Simulation summary

At the HSE06 level, a fluorine substitutional on oxygen in Au2O3 in Fdd2, #43 (8a position with (x, y, z) = (0, 0, 0.06)) shows a (0/1+) level relative to the valence band maximum of 1.52 eV, a (0/1+) level's depth below the conduction band minimum of 1.00 eV, a (1−/0) level relative to the valence band maximum of 2.00 eV and a (1−/0) level's depth below the conduction band minimum of 0.51 eV.
At the HSE06 level, a hafnium substitutional on scandium in Sc2S3 in C2/m, #12 (at (x, y, z) = (0, 0.33, 0), Wyckoff 4g) shows a (0/1+) level relative to the valence band maximum of 1.90 eV and a (0/1+) level's depth below the conduction band minimum of 0.01 eV.
At the HSE06 level, the hydrogen interstitial in Sr9Cu2Zn4O14 in C2/m, #12 shows a (1−/1+) level relative to the valence band maximum of 2.60 eV and a (1−/1+) level's depth below the conduction band minimum of 1.03 eV.
At the HSE06 level, the nitrogen-fluorine pair (N_O–F_O) in α-Al2O3 shows a (2+/3+) level relative to the valence band maximum of 0.66 eV, a (2+/3+) level's depth below the conduction band minimum of 7.45 eV, a (1+/2+) level relative to the valence band maximum of 0.96 eV, a (1+/2+) level's depth below the conduction band minimum of 7.15 eV, a (0/1+) level relative to the valence band maximum of 2.36 eV and a (0/1+) level's depth below the conduction band minimum of 5.75 eV.
According to HSE06, a fluorine substitutional on tellurium in Ag2HgGeTe2S2 in C2, #5 has a (0/1+) level relative to the valence band maximum of 0.86 eV and a (0/1+) level's depth below the conduction band minimum of 0.00 eV.
At the r2SCAN+rVV10 with HSE06 band edges level, a chromium substitutional on magnesium in Mg3HgSe4 in P-43m, #215 shows a (1+/2+) level relative to the valence band maximum of 0.37 eV, a (1+/2+) level's depth below the conduction band minimum of 1.96 eV, a (0/1+) level relative to the valence band maximum of 1.14 eV and a (0/1+) level's depth below the conduction band minimum of 1.20 eV.
At the HSE06 level, interstitial Sn in TiSn7O16 in Immm (remark: further charges may be stable) shows a (3+/4+) level relative to the valence band maximum of 2.40 eV, a (3+/4+) level's depth below the conduction band minimum of 0.99 eV, a (0/1+) level relative to the valence band maximum of 3.37 eV and a (0/1+) level's depth below the conduction band minimum of 0.02 eV.
At the DD-RSH-CAM level, a sulfur antisite on the zinc site in Cd2ZnS3 in Imm2, #44 shows a (2+/3+) level relative to the valence band maximum of 0.19 eV, a (2+/3+) level's depth below the conduction band minimum of 2.77 eV, a (1+/2+) level relative to the valence band maximum of 0.61 eV, a (1+/2+) level's depth below the conduction band minimum of 2.35 eV, a (0/1+) level relative to the valence band maximum of 1.33 eV and a (0/1+) level's depth below the conduction band minimum of 1.63 eV.
According to r2SCAN with HSE06 band edges, the chlorine interstitial in zircon-type HfSiO4 has a (1−/1+) level relative to the valence band maximum of 2.62 eV and a (1−/1+) level's depth below the conduction band minimum of 4.62 eV.
At the r2SCAN with HSE06 band edges level, Ga vacancy in Ga3AlN4 in P-43m (remark: further charges may be stable) shows a (0/3+) level relative to the valence band maximum of 0.64 eV, a (0/3+) level's depth below the conduction band minimum of 2.99 eV, a (1−/0) level relative to the valence band maximum of 1.79 eV, a (1−/0) level's depth below the conduction band minimum of 1.84 eV, a (3−/2−) level relative to the valence band maximum of 2.94 eV and a (3−/2−) level's depth below the conduction band minimum of 0.69 eV.
At the DD-RSH-CAM level, O vacancy in Rb2BaCr2O8 in R-3m (remark: further charges may be stable) shows a (1+/2+) level relative to the valence band maximum of 3.26 eV, a (1+/2+) level's depth below the conduction band minimum of 3.48 eV, a (0/1+) level relative to the valence band maximum of 4.19 eV and a (0/1+) level's depth below the conduction band minimum of 2.55 eV.
At the r2SCAN with HSE06 band edges level, a chlorine substitutional on oxygen in α-quartz-type GaAsO4 (on the 6c site with fractional coordinates (0.1, 0.7, 0.79)) shows a (1−/1+) level relative to the valence band maximum of 4.04 eV and a (1−/1+) level's depth below the conduction band minimum of 1.37 eV.
At the r2SCAN+rVV10 with HSE06 band edges level, a vacant arsenic site in SrCaMgSbAs in Cmc21, #36 shows a (1+/2+) level relative to the valence band maximum of 0.19 eV, a (1+/2+) level's depth below the conduction band minimum of 1.37 eV, a (0/1+) level relative to the valence band maximum of 1.21 eV and a (0/1+) level's depth below the conduction band minimum of 0.35 eV.
At the HSE06 level, an oxygen interstitial in Ag2Ta4O11 in R-3c, #167 shows a (1+/2+) level relative to the valence band maximum of 0.44 eV, a (1+/2+) level's depth below the conduction band minimum of 3.68 eV, a (0/1+) level relative to the valence band maximum of 1.12 eV, a (0/1+) level's depth below the conduction band minimum of 3.01 eV, a (2−/0) level relative to the valence band maximum of 1.63 eV and a (2−/0) level's depth below the conduction band minimum of 2.50 eV.
At the HSE06 level, a vacant oxygen site in PbZrO3 in Amm2, #38 (Wyckoff 4e, x = 0.5, y = 0.23, z = 0.15) (remark: further charges may be stable; By its imaginary polar vibration the perfect crystal would distort at 0 K, and these numbers are for the undistorted form) shows a (0/2+) level relative to the valence band maximum of 2.90 eV, a (0/2+) level's depth below the conduction band minimum of 0.79 eV, a (2−/0) level relative to the valence band maximum of 3.51 eV and a (2−/0) level's depth below the conduction band minimum of 0.18 eV.
At the HSE06 level, a thulium substitutional on scandium in ScAl7N8 in Cm, #8 (remark: 4f levels left out) shows a (0/1+) level relative to the valence band maximum of 0.45 eV and a (0/1+) level's depth below the conduction band minimum of 4.93 eV.
According to r2SCAN+rVV10 with HSE06 band edges, a germanium interstitial in δ-GeS2 (remark: further charges may be stable) has a (0/2+) level relative to the valence band maximum of 1.50 eV and a (0/2+) level's depth below the conduction band minimum of 1.85 eV.
At the DD-RSH-CAM level, O vacancy in Mg2CdO3 in P-3m1 (site 2d at 1/3 2/3 0.81) (remark: further charges may be stable) shows a (1+/2+) level relative to the valence band maximum of 2.87 eV, a (1+/2+) level's depth below the conduction band minimum of 2.12 eV, a (0/1+) level relative to the valence band maximum of 3.22 eV and a (0/1+) level's depth below the conduction band minimum of 1.78 eV.
At the HSE06 level, O vacancy in MgCrO4 in Cmcm (site 8f at 0 0.25 0.04) (remark: further charges may be stable) shows a (1+/2+) level relative to the valence band maximum of 1.33 eV and a (1+/2+) level's depth below the conduction band minimum of 2.45 eV.
According to HSE06, an arsenic antisite on the zinc site in CaZn2As2 in P-3m1, #164 (remark: further charges may be stable) has a (0/1+) level relative to the valence band maximum of 1.28 eV and a (0/1+) level's depth below the conduction band minimum of 0.00 eV.
According to r2SCAN with HSE06 band edges, the chromium interstitial in monoclinic ZrO2 in P21/c, #14 (remark: further charges may be stable) has a (1+/2+) level relative to the valence band maximum of 3.53 eV and a (1+/2+) level's depth below the conduction band minimum of 1.68 eV.
At the r2SCAN with HSE06 band edges level, interstitial H in Hf3ZrO8 in P-1 shows a (1−/1+) level relative to the valence band maximum of 3.85 eV and a (1−/1+) level's depth below the conduction band minimum of 1.66 eV.
According to HSE06, a magnesium substitutional on copper in CuNb13O33 in C2/m, #12 (remark: By its imaginary polar vibration the perfect crystal would distort at 0 K, and these numbers are for the undistorted form) has a (0/1+) level relative to the valence band maximum of 1.97 eV and a (0/1+) level's depth below the conduction band minimum of 0.00 eV.
At the r2SCAN level, N on O's site in amorphous Nb2O5 (mean over sites) (remark: the same calculation in HSE06 failed its lab check; a learned potential made the glass) shows a (0/1+) level relative to the valence band maximum of 2.05 eV, a (1−/0) level relative to the valence band maximum of 1.01 eV and a (1−/1+) level relative to the valence band maximum of 1.53 eV.
According to r2SCAN+rVV10 with HSE06 band edges, Al vacancy in wurtzite AlSb in P63mc has a (2−/1−) level relative to the valence band maximum of 0.45 eV, a (2−/1−) level's depth below the conduction band minimum of 1.19 eV, a (3−/2−) level relative to the valence band maximum of 1.04 eV and a (3−/2−) level's depth below the conduction band minimum of 0.60 eV.
According to r2SCAN with HSE06 band edges, a vacant gallium site in AgCd2GaS4 in I-42m, #121 (remark: further charges may be stable) has a (2+/3+) level relative to the valence band maximum of 0.21 eV, a (2+/3+) level's depth below the conduction band minimum of 1.89 eV, a (1+/2+) level relative to the valence band maximum of 0.40 eV, a (1+/2+) level's depth below the conduction band minimum of 1.71 eV, a (0/1+) level relative to the valence band maximum of 0.68 eV and a (0/1+) level's depth below the conduction band minimum of 1.42 eV.
At the HSE06 level, a vacant indium site in monoclinic InSe in C2/m, #12 (remark: further charges may be stable) shows a (3−/2−) level relative to the valence band maximum of 1.06 eV and a (3−/2−) level's depth below the conduction band minimum of 0.51 eV.
At the r2SCAN level, the zinc-aluminum pair (Zn_Sn–Al_Sn) in rutile SnO2 in P42/mnm, #136 shows a (3−/2−) level relative to the valence band maximum of 1.32 eV.
According to HSE06, a chromium substitutional on silicon in a-SiN1.333 (mean across sites) (remark: this method failed its lab check in oxides; a learned potential made the glass) has a (1−/0) level relative to the valence band maximum of 1.76 eV, a (1−/0) level's depth below the conduction band minimum of 2.45 eV, a (2−/1−) level relative to the valence band maximum of 3.29 eV and a (2−/1−) level's depth below the conduction band minimum of 0.92 eV.
According to r2SCAN with HSE06 band edges, a vacant oxygen site in Na2Ca3B5O8(SO4)2(OH)2Cl in C2/c, #15 (site (0.22, 0.03, 0.39), multiplicity 8, Wyckoff letter f) (remark: further charges may be stable) has a (0/2+) level relative to the valence band maximum of 2.77 eV and a (0/2+) level's depth below the conduction band minimum of 4.74 eV.
At the DD-RSH-CAM level, an oxygen substitutional on nitrogen in alpha-SrCN2 (on the 4c site with fractional coordinates (0.42, 0.25, 0.32)) shows a (0/1+) level relative to the valence band maximum of 4.36 eV, a (0/1+) level's depth below the conduction band minimum of 2.03 eV, a (1−/0) level relative to the valence band maximum of 4.59 eV and a (1−/0) level's depth below the conduction band minimum of 1.80 eV.
According to r2SCAN with HSE06 band edges, a fluorine substitutional on selenium in CdAl4As4Se in R3m, #160 (remark: further charges may be stable) has a (1−/1+) level relative to the valence band maximum of 1.08 eV and a (1−/1+) level's depth below the conduction band minimum of 1.16 eV.